| Crystal | Space group | Case | Functional | Result |
|---|---|---|---|---|
| Au₃Ni₄YO₁₂ | Im3̄ | - | r2SCAN | average nickel spin moment with its induced spin polarisation included 1 μB |
| tephroite (Mn₂SiO₄) | - | 300 K | r²SCAN+U | upper cut-off frequency enclosing 50% of the integrated spectral thermal conductivity κ(ω) for 100 nm grains 81 cm-1; upper cut-off frequency enclosing 90% of the integrated spectral thermal conductivity κ(ω) for 100 nm grains 243 cm-1 |
| AcAs | Fm3̄m | - | Boltzmann equation in r²SCAN | relative coherence contribution to the lattice thermal conductivity at 300 K (BTE, r2SCAN) 0.31 %; κph anisotropy ratio (max/min, 300 K, r2SCAN-BTE) 1.00; 300 K lattice thermal conductivity (LTC) in the lowest-κ direction from r2SCAN Boltzmann transport calculations 10.10 W/m·K; mean ratio of phonon line width to phonon frequency at 300 K (DFT-BTE, r2SCAN) 0.82 %; mean phonon thermal conductivity at 300 K calculated with the r2SCAN functional 10.1 W/m·K |
| NbZrGeC | P3̄m1 | - | r2SCAN | Fermi-level DOS projected onto Zr 4d orbitals (per eV per Zr atom) 0.44; Fermi-level DOS projected onto Nb 4d orbitals (per eV per Nb atom) 0.57; Fermi-level DOS projected onto Ge 4s orbitals (per eV per Ge atom) 0.021; Fermi-level DOS projected onto Ge 4p orbitals (per eV per Ge atom) 0.30; Fermi-level DOS projected onto C 2p orbitals (per eV per C atom) 0.077 |